AM05 run on cubic double perovskite strontium zinc tungstate finished: cell volume (40 atoms) = 502.6 Å³, volume per atom = 12.57 Å³
PBEsol run on PtAl (C2/m) finished: cell volume (Z = 4) = 116.0 Å³, volume per atom = 14.51 Å³
r2SCAN+U run on ZnMnTi2O6 (R3) finished: unit cell volume (hexagonal axes) = 318.9 Å³, number of formula units Z = 3
PBEsol run on Sc2YAlO6 (R3) finished: unit cell volume (hexagonal axes, Z = 3) = 342.4 Å³
r²SCAN run on PtGeTe (Pca21) finished: cell volume (12 atoms) = 250.3 Å³
PBEsol run on MgZnZr2Bi2 (Imma) finished: cell volume = 552.5 Å³, number of formula units Z = 4
r²SCAN run on TaWIr6 (P-6m2) finished: unit cell volume (Z = 1) = 117.6 Å³, volume per atom = 14.70 Å³
r²SCAN run on CoGa2O4 (Imma) finished: cell volume = 287.3 Å³, number of atoms in the cell = 28
r²SCAN run on BiPtTe (P213) finished: unit cell volume = 303.8 Å³, number of formula units Z = 4
r²SCAN run on Pd5PbSi (P4/mmm) finished: conventional cell volume (Z = 1) = 113.1 Å³
r²SCAN run on CrAu2 (C2/m) finished: volume of the unit cell = 100.4 Å³, number of formula units Z = 2
rev-vdW-DF2 run on GePb2C2Sn (P3m1) finished: unit cell volume (6 atoms) = 134.2 Å³